Simulation summary

| Crystal | Method | Remark | Result |
|---|---|---|---|
| Ag<sub>2</sub>GeS<sub>3</sub>(010) with a hexagonal BN(0001) overlayer | r²SCAN+rVV10 | - | work of separation 0.30 J/m²; shortest distance across 3.20 Å; interface dipole -0.33 eV |
| NdSe(100) with a Na(100) overlayer | r²SCAN+rVV10 | - | work of separation 0.584 J/m²; shortest distance across 2.84 Å; contact potential 0.0483 eV |
| Nb(110) with an YB<sub>2</sub>(10-11) overlayer | r²SCAN+rVV10 | - | work of separation 3.46 J/m²; shortest distance across 2.42 Å; contact potential -1.35 eV |
| cubic La<sub>2</sub>O<sub>3</sub>(110) with a cubic PbTiO<sub>3</sub>(110) overlayer | r²SCAN+rVV10 | - | work of separation 1.83 J/m²; shortest distance across 1.98 Å; interface dipole 2.27 eV |
| 2L-Sb<sub>2</sub>Se<sub>3</sub> | r²SCAN+rVV10 | this method failed a lab check: work of separation | work of separation 0.307 J/m² |
| AgI(111)B with a Ca<sub>2</sub>Ge(001) overlayer, fit 2 | r²SCAN+rVV10 | - | work of separation 1.46 J/m²; shortest distance across 2.66 Å; interface dipole -2.32 eV |
| P63mc CuI(10-10) on C2/m In2Ge2O7(111) | r²SCAN+rVV10 | - | work of separation 0.51 J/m²; shortest distance across 1.92 Å; interface dipole 0.01 eV |
| Ni<sub>3</sub>Ge(100) with a MgAg(100) overlayer | r²SCAN+rVV10 | - | work of separation 3.11 J/m²; shortest distance across 2.36 Å; contact potential -1.62 eV |